WC run on Y3Ru2Au (P4/mmm) finished: cell volume V (6 atoms) = 120.1 Å³
r²SCAN+rVV10 run on Y(CO3)(OH)·H2O (P21) finished: cell volume V = 192.8 Å³, number of formula units Z = 2, volume per atom = 9.640 Å³
r²SCAN run on NbGe2O6 (P-31m) finished: cell volume = 91.58 Å³, number of atoms in the cell = 9
r²SCAN run on TiNbIrPt (Pmmm) finished: unit cell volume = 62.12 Å³, number of formula units Z = 1
r²SCAN+rVV10 run on TlAgCd2Se4 (Cm) finished: volume of the conventional unit cell = 456.5 Å³, number of formula units Z = 2
r²SCAN run on ErRhGa (Pnma) finished: unit cell volume (12 atoms) = 220.0 Å³, volume per atom = 18.33 Å³
r²SCAN+rVV10 run on ScHO (F-43m) finished: unit cell volume = 116.4 Å³, number of atoms in the cell = 12, volume per atom = 9.700 Å³
PBEsol run on LiAgAl2Se3Te (P1) finished: unit cell volume (Z = 1) = 198.7 Å³, volume per atom = 24.84 Å³
PET-OMat-S+D3(BJ) (machine-learned potential) run on wurtzite aluminium nitride finished: unit cell volume = 41.61 Å³, number of formula units Z = 2
AM05 run on Li (elemental lithium) (Im-3m) finished: unit cell volume (2 atoms) = 41.26 Å³
r²SCAN run on K2NbBiO6 (Fm-3m) finished: unit-cell volume = 543.1 Å³, number of atoms in the cell = 40
SCAN+rVV10 run on LuTaN2 (P63/mmc) finished: unit cell volume (Z = 2) = 91.55 Å³
r²SCAN+rVV10 run on AgSbTe (Pnma) finished: volume of the conventional unit cell (12 atoms) = 391.3 Å³
r²SCAN+rVV10 run on CoFeSe3 (C2/m) finished: volume of the unit cell (140 atoms) = 2601 Å³
PBE run on Ca3PN (Pnma) finished: conventional cell volume = 422.2 Å³, number of formula units Z = 4
r²SCAN run on LiHf2Re (Fm-3m) finished: conventional cell volume (16 atoms) = 280.2 Å³